Calculated properties

| Compound | Symmetry | System | lab value | Functional | Remark | Result |
|---|---|---|---|---|---|---|
| rhombohedral Sc₂MnAl₃ | R3̄m | - | - | r2SCAN meta-GGA | - | log moment slope with log volume 0.75; hydrostatic bulk modulus 90.1 GPa |
| trigonal tellurium(IV) oxide | P3₂21 | - | TeO2 (P41212): formation enthalpy = -77.1 kcal/mol (298 K) | r2SCAN meta-GGA | - | energy of formation -1.05 eV/atom |
| tetragonal Mn₄Co₂SnSi | P4̄m2 | 2/2 superlattice | - | MACE-MPA-0 (machine-learned potential) | - | volume 12.3 Å³/atom |
| trigonal CaMgMo₂N₄ | P3̄m1 | - | - | AFQMC on cohesion (against r2SCAN) | - | correction by AFQMC to the cohesive energy 0.19 eV per atom |
| La2Ru | P42/mnm | - | - | r2SCAN meta-GGA | - | unscreened plasma energy of free electrons 2.04 eV; lowest plasmon 10.32 eV; plasmonic quality −ε1/ε2 at 633 nm 0.00; sunlight absorbed by an opaque piece 43 %; daylight through a 10 nm film 23 %; width of hyperbolic range 0.00 eV |
| orthorhombic BaCaZnAg | Amm2 | - | - | PET-OMAD-S (machine-learned potential) | - | volume 30.1 Å³/atom |
| monoclinic Ag₆W₃O₈(TeO₃)₄ | C2/c | antimony substituting for tellurium (Sb_Te), 8f site at (0.23, 0.37, 0.65) | - | r2SCAN with HSE06 band edges | further charges may be stable | transition level above valence band (0/-1) 0.92 eV; transition level below conduction band (0/-1) 2.97 eV |
| Pd3In2S2 | R-3m | - | - | r2SCAN meta-GGA | - | mean Bader charge (Pd) -0.14 e; mean Bader charge (In) 0.81 e; mean Bader charge (S) -0.60 e |
| monoclinic Mg₃Se₂S | Cc | (133̄) facet | - | r2SCAN+rVV10 | - | surface energy 0.67 J/m2 |
| Ba2Ni7F18 | P-1 | - | - | r2SCAN+U and HSE06 | - | highest polar longitudinal frequency 550 cm-1 |
| hexagonal Li₁₀N₃Br | P6̄m2 | (0001) in-plane biaxial strain of +2% | - | PBEsol+D3(BJ) | - | volume 13.0 Å³/atom |
| orthorhombic Cr₅Sn | Cmmm | - | - | DFT (PBEsol) | - | calculated band gap 0.00 eV |
| tetragonal La₂Au₃Al₄Sn | P4̄m2 | - | - | r2SCAN meta-GGA | - | states at the Fermi level 0.34 per eV per atom |
| orthorhombic LaAg₇Zn₅ | Imm2 | - | - | r2SCAN meta-GGA | - | absorption of a small sphere in water (400 to 700 nm) 24 μm²/μm³; absorption of a small sphere in water (700 to 1350 nm) 2.7 μm²/μm³ |
| GaSnNbO6 | I-4 | - | - | r2SCAN meta-GGA | - | density 6.17 g/cm³; energy above competing phases 43 meV/atom; cohesive energy 5.58 eV/atom |
| tetragonal Cs₂EuI₂Cl₂ | I4/mmm | Eu-151 Moessbauer spectrometry | - | r2SCAN+rVV10 | - | isomer shift against EuF3 (Eu) -13.1 mm/s; quadrupole coupling (Eu) 7.14 mm/s; field gradient Vzz (Eu) 5.68 ×10²¹ V/m²; field gradient's asymmetry (Eu) 0.00 |